With r2SCAN+rVV10, we obtain for NdSe(100) on SrAs(10-10) (remark: this method failed a lab check: work of separation) a work of separation of 0.988 J/m².